First-principles data

Task: estimate the r2SCAN meta-GGA result for tetragonal Ag2CdSiS4 [I-42m].
Answer: heat capacity at constant volume (50 K) 67.2 J/(mol K), heat capacity at constant volume (100 K) 112.0 J/(mol K), heat capacity at constant volume (200 K) 160.0 J/(mol K), heat capacity at constant volume (298 K) 178.4 J/(mol K), heat capacity at constant volume (600 K) 193.6 J/(mol K) and heat capacity at constant volume (1000 K) 197.6 J/(mol K)

Task: estimate the r2SCAN meta-GGA result for γ2-Mn5Al8 [R3m].
Answer: heat capacity at constant volume (50 K) 42 J/(mol K), heat capacity at constant volume (100 K) 146 J/(mol K), heat capacity at constant volume (200 K) 254 J/(mol K), heat capacity at constant volume (298 K) 289 J/(mol K), heat capacity at constant volume (600 K) 315 J/(mol K) and heat capacity at constant volume (1000 K) 321 J/(mol K)

Q: What does r2SCAN meta-GGA give for La2NSeF [C2/m]?
A: The heat capacity at constant volume (50 K) is 34.5 J/(mol K), the heat capacity at constant volume (100 K) is 69.5 J/(mol K), the heat capacity at constant volume (200 K) is 101.0 J/(mol K), the heat capacity at constant volume (298 K) is 112.0 J/(mol K), the heat capacity at constant volume (600 K) is 121.0 J/(mol K) and the heat capacity at constant volume (1000 K) is 123.5 J/(mol K).

Q: What does r²SCAN+rVV10 give for CuAuIn2Te4 [I-42m]?
A: The heat capacity at constant volume (50 K) is 100.8 J/(mol K), the heat capacity at constant volume (100 K) is 159.2 J/(mol K), the heat capacity at constant volume (200 K) is 187.2 J/(mol K), the heat capacity at constant volume (298 K) is 193.6 J/(mol K), the heat capacity at constant volume (600 K) is 198.4 J/(mol K) and the heat capacity at constant volume (1000 K) is 199.2 J/(mol K).

Task: estimate the r2SCAN meta-GGA result for tetragonal ZnIrSbO6 [P42nm].
Answer: heat capacity at constant volume (50 K) 19.8 J/(mol K), heat capacity at constant volume (100 K) 63.0 J/(mol K), heat capacity at constant volume (200 K) 127.8 J/(mol K), heat capacity at constant volume (298 K) 165.6 J/(mol K), heat capacity at constant volume (600 K) 206.1 J/(mol K) and heat capacity at constant volume (1000 K) 217.8 J/(mol K)

Task: estimate the r2SCAN meta-GGA result for trigonal Pt2Ga3 [P-3m1].
Answer: heat capacity at constant volume (50 K) 51.5 J/(mol K), heat capacity at constant volume (100 K) 92.0 J/(mol K), heat capacity at constant volume (200 K) 114.5 J/(mol K), heat capacity at constant volume (298 K) 120.0 J/(mol K), heat capacity at constant volume (600 K) 123.5 J/(mol K) and heat capacity at constant volume (1000 K) 124.5 J/(mol K)

Q: What does r2SCAN meta-GGA give for monoclinic ZnBeS2 [Cm]?
A: The heat capacity at constant volume (50 K) is 13.6 J/(mol K), the heat capacity at constant volume (100 K) is 36.0 J/(mol K), the heat capacity at constant volume (200 K) is 67.6 J/(mol K), the heat capacity at constant volume (298 K) is 82.0 J/(mol K), the heat capacity at constant volume (600 K) is 94.4 J/(mol K) and the heat capacity at constant volume (1000 K) is 98.0 J/(mol K).

Q: What does r2SCAN meta-GGA give for MoO2-type technetium dioxide (TcO2)?
A: The heat capacity at constant volume (50 K) is 4.2 J/(mol K), the heat capacity at constant volume (100 K) is 17.4 J/(mol K), the heat capacity at constant volume (200 K) is 40.5 J/(mol K), the heat capacity at constant volume (298 K) is 54.0 J/(mol K), the heat capacity at constant volume (600 K) is 68.1 J/(mol K) and the heat capacity at constant volume (1000 K) is 72.3 J/(mol K).

Q: What does r2SCAN meta-GGA give for monoclinic BaGa2O4 (barium gallate) [Cc]?
A: The heat capacity at constant volume (50 K) is 30.8 J/(mol K), the heat capacity at constant volume (100 K) is 65.8 J/(mol K), the heat capacity at constant volume (200 K) is 110.6 J/(mol K), the heat capacity at constant volume (298 K) is 135.8 J/(mol K), the heat capacity at constant volume (600 K) is 162.4 J/(mol K) and the heat capacity at constant volume (1000 K) is 170.1 J/(mol K).

Q: What does r²SCAN+rVV10 give for GaAlTe2 [P-6m2]?
A: The heat capacity at constant volume (50 K) is 38.8 J/(mol K), the heat capacity at constant volume (100 K) is 65.6 J/(mol K), the heat capacity at constant volume (200 K) is 86.8 J/(mol K), the heat capacity at constant volume (298 K) is 93.2 J/(mol K), the heat capacity at constant volume (600 K) is 98.0 J/(mol K) and the heat capacity at constant volume (1000 K) is 99.2 J/(mol K).

Q: What does r²SCAN+U give for trigonal LiCaVF6 [P312]?
A: The heat capacity at constant volume (50 K) is 28.8 J/(mol K), the heat capacity at constant volume (100 K) is 84.6 J/(mol K), the heat capacity at constant volume (200 K) is 157.5 J/(mol K), the heat capacity at constant volume (298 K) is 188.1 J/(mol K), the heat capacity at constant volume (600 K) is 214.2 J/(mol K) and the heat capacity at constant volume (1000 K) is 220.5 J/(mol K).

Q: What does r2SCAN meta-GGA give for orthorhombic La4O4SeS2 [Amm2]?
A: The heat capacity at constant volume (50 K) is 62 J/(mol K), the heat capacity at constant volume (100 K) is 138 J/(mol K), the heat capacity at constant volume (200 K) is 213 J/(mol K), the heat capacity at constant volume (298 K) is 242 J/(mol K), the heat capacity at constant volume (600 K) is 265 J/(mol K) and the heat capacity at constant volume (1000 K) is 271 J/(mol K).

Q: What does r2SCAN meta-GGA give for monoclinic InF2 [C2/m]?
A: The heat capacity at constant volume (50 K) is 17.1 J/(mol K), the heat capacity at constant volume (100 K) is 37.2 J/(mol K), the heat capacity at constant volume (200 K) is 58.8 J/(mol K), the heat capacity at constant volume (298 K) is 66.6 J/(mol K), the heat capacity at constant volume (600 K) is 72.6 J/(mol K) and the heat capacity at constant volume (1000 K) is 74.1 J/(mol K).

Task: estimate the r²SCAN+rVV10 result for monoclinic PtSe4 [P21/c].
Answer: heat capacity at constant volume (50 K) 42.0 J/(mol K), heat capacity at constant volume (100 K) 84.5 J/(mol K), heat capacity at constant volume (200 K) 111.5 J/(mol K), heat capacity at constant volume (298 K) 118.5 J/(mol K), heat capacity at constant volume (600 K) 123.0 J/(mol K) and heat capacity at constant volume (1000 K) 124.0 J/(mol K)

Task: estimate the r2SCAN meta-GGA result for monoclinic SrGe2F6 [C2/c].
Answer: heat capacity at constant volume (50 K) 66.6 J/(mol K), heat capacity at constant volume (100 K) 119.7 J/(mol K), heat capacity at constant volume (200 K) 174.6 J/(mol K), heat capacity at constant volume (298 K) 197.1 J/(mol K), heat capacity at constant volume (600 K) 216.9 J/(mol K) and heat capacity at constant volume (1000 K) 221.4 J/(mol K)

Q: What does r²SCAN+rVV10 give for tetragonal ordered Sr0.25Ca0.75Se [P4/mmm]?
A: The heat capacity at constant volume (50 K) is 16.4 J/(mol K), the heat capacity at constant volume (100 K) is 35.0 J/(mol K), the heat capacity at constant volume (200 K) is 45.4 J/(mol K), the heat capacity at constant volume (298 K) is 47.8 J/(mol K), the heat capacity at constant volume (600 K) is 49.4 J/(mol K) and the heat capacity at constant volume (1000 K) is 49.6 J/(mol K).

Q: What does r2SCAN meta-GGA give for BaLa2WO7 [P21/c]?
A: The heat capacity at constant volume (50 K) is 51 J/(mol K), the heat capacity at constant volume (100 K) is 111 J/(mol K), the heat capacity at constant volume (200 K) is 186 J/(mol K), the heat capacity at constant volume (298 K) is 223 J/(mol K), the heat capacity at constant volume (600 K) is 258 J/(mol K) and the heat capacity at constant volume (1000 K) is 268 J/(mol K).

Q: What does r²SCAN+rVV10 give for orthorhombic Cs2PdSb2 [Cmcm]?
A: The heat capacity at constant volume (50 K) is 81.5 J/(mol K), the heat capacity at constant volume (100 K) is 107.5 J/(mol K), the heat capacity at constant volume (200 K) is 119.5 J/(mol K), the heat capacity at constant volume (298 K) is 122.5 J/(mol K), the heat capacity at constant volume (600 K) is 124.0 J/(mol K) and the heat capacity at constant volume (1000 K) is 124.5 J/(mol K).

Task: estimate the r²SCAN+rVV10 result for monoclinic Sc2Te3 (scandium(III) telluride) [P21/m].
Answer: heat capacity at constant volume (50 K) 50.0 J/(mol K), heat capacity at constant volume (100 K) 90.0 J/(mol K), heat capacity at constant volume (200 K) 113.5 J/(mol K), heat capacity at constant volume (298 K) 119.5 J/(mol K), heat capacity at constant volume (600 K) 123.5 J/(mol K) and heat capacity at constant volume (1000 K) 124.0 J/(mol K)

Task: estimate the r²SCAN+rVV10 result for rhombohedral In7Te10 [R32].
Answer: heat capacity at constant volume (50 K) 226 J/(mol K), heat capacity at constant volume (100 K) 342 J/(mol K), heat capacity at constant volume (200 K) 400 J/(mol K), heat capacity at constant volume (298 K) 413 J/(mol K), heat capacity at constant volume (600 K) 422 J/(mol K) and heat capacity at constant volume (1000 K) 423 J/(mol K)

Task: estimate the r2SCAN meta-GGA result for orthorhombic LaMg2TaN4 [Pmn21].
Answer: heat capacity at constant volume (50 K) 24.8 J/(mol K), heat capacity at constant volume (100 K) 60.8 J/(mol K), heat capacity at constant volume (200 K) 118.4 J/(mol K), heat capacity at constant volume (298 K) 150.4 J/(mol K), heat capacity at constant volume (600 K) 184.0 J/(mol K) and heat capacity at constant volume (1000 K) 193.6 J/(mol K)

Task: estimate the r2SCAN meta-GGA result for cubic AgSc5S8 [F-43m].
Answer: heat capacity at constant volume (50 K) 69 J/(mol K), heat capacity at constant volume (100 K) 175 J/(mol K), heat capacity at constant volume (200 K) 281 J/(mol K), heat capacity at constant volume (298 K) 315 J/(mol K), heat capacity at constant volume (600 K) 340 J/(mol K) and heat capacity at constant volume (1000 K) 346 J/(mol K)

Task: estimate the r2SCAN meta-GGA result for tetragonal SbBO4 [I41/amd].
Answer: heat capacity at constant volume (50 K) 5.4 J/(mol K), heat capacity at constant volume (100 K) 25.2 J/(mol K), heat capacity at constant volume (200 K) 63.0 J/(mol K), heat capacity at constant volume (298 K) 90.0 J/(mol K), heat capacity at constant volume (600 K) 127.8 J/(mol K) and heat capacity at constant volume (1000 K) 141.0 J/(mol K)

Task: estimate the r2SCAN meta-GGA result for NaPb2IO6 [P21/c].
Answer: heat capacity at constant volume (50 K) 61 J/(mol K), heat capacity at constant volume (100 K) 108 J/(mol K), heat capacity at constant volume (200 K) 168 J/(mol K), heat capacity at constant volume (298 K) 201 J/(mol K), heat capacity at constant volume (600 K) 234 J/(mol K) and heat capacity at constant volume (1000 K) 244 J/(mol K)

Task: estimate the r2SCAN meta-GGA result for triclinic La2CrO2Se2 [P-1].
Answer: heat capacity at constant volume (50 K) 51.8 J/(mol K), heat capacity at constant volume (100 K) 100.1 J/(mol K), heat capacity at constant volume (200 K) 141.4 J/(mol K), heat capacity at constant volume (298 K) 156.8 J/(mol K), heat capacity at constant volume (600 K) 169.4 J/(mol K) and heat capacity at constant volume (1000 K) 172.9 J/(mol K)

Task: estimate the r²SCAN+rVV10 result for monoclinic ordered Cs0.4Li0.6I [C2/m].
Answer: heat capacity at constant volume (50 K) 30.0 J/(mol K), heat capacity at constant volume (100 K) 39.2 J/(mol K), heat capacity at constant volume (200 K) 46.0 J/(mol K), heat capacity at constant volume (298 K) 48.0 J/(mol K), heat capacity at constant volume (600 K) 49.4 J/(mol K) and heat capacity at constant volume (1000 K) 49.6 J/(mol K)

Task: estimate the r2SCAN meta-GGA result for orthorhombic Rb2AgBrF8 [Immm].
Answer: heat capacity at constant volume (50 K) 98 J/(mol K), heat capacity at constant volume (100 K) 169 J/(mol K), heat capacity at constant volume (200 K) 235 J/(mol K), heat capacity at constant volume (298 K) 264 J/(mol K), heat capacity at constant volume (600 K) 289 J/(mol K) and heat capacity at constant volume (1000 K) 295 J/(mol K)

Q: What does r²SCAN+rVV10 give for monoclinic Ag2Te2S [C2/m]?
A: The heat capacity at constant volume (50 K) is 67.0 J/(mol K), the heat capacity at constant volume (100 K) is 97.5 J/(mol K), the heat capacity at constant volume (200 K) is 115.5 J/(mol K), the heat capacity at constant volume (298 K) is 120.5 J/(mol K), the heat capacity at constant volume (600 K) is 123.5 J/(mol K) and the heat capacity at constant volume (1000 K) is 124.5 J/(mol K).

Q: What does r2SCAN meta-GGA give for hexagonal CaCdGe [P-62m]?
A: The heat capacity at constant volume (50 K) is 28.8 J/(mol K), the heat capacity at constant volume (100 K) is 54.9 J/(mol K), the heat capacity at constant volume (200 K) is 68.7 J/(mol K), the heat capacity at constant volume (298 K) is 72.0 J/(mol K), the heat capacity at constant volume (600 K) is 74.1 J/(mol K) and the heat capacity at constant volume (1000 K) is 74.7 J/(mol K).

Q: What does r²SCAN+U give for monoclinic La2CoHfO6 [P21/c]?
A: The heat capacity at constant volume (50 K) is 40 J/(mol K), the heat capacity at constant volume (100 K) is 99 J/(mol K), the heat capacity at constant volume (200 K) is 173 J/(mol K), the heat capacity at constant volume (298 K) is 206 J/(mol K), the heat capacity at constant volume (600 K) is 237 J/(mol K) and the heat capacity at constant volume (1000 K) is 245 J/(mol K).

Q: What does r2SCAN meta-GGA give for tetragonal AgGa5Se4S4 [P-42m]?
A: The heat capacity at constant volume (50 K) is 104 J/(mol K), the heat capacity at constant volume (100 K) is 203 J/(mol K), the heat capacity at constant volume (200 K) is 294 J/(mol K), the heat capacity at constant volume (298 K) is 322 J/(mol K), the heat capacity at constant volume (600 K) is 342 J/(mol K) and the heat capacity at constant volume (1000 K) is 347 J/(mol K).

Q: What does r2SCAN meta-GGA give for BaSn [Cmcm]?
A: The heat capacity at constant volume (50 K) is 31.8 J/(mol K), the heat capacity at constant volume (100 K) is 44.0 J/(mol K), the heat capacity at constant volume (200 K) is 48.2 J/(mol K), the heat capacity at constant volume (298 K) is 49.2 J/(mol K), the heat capacity at constant volume (600 K) is 49.8 J/(mol K) and the heat capacity at constant volume (1000 K) is 49.8 J/(mol K).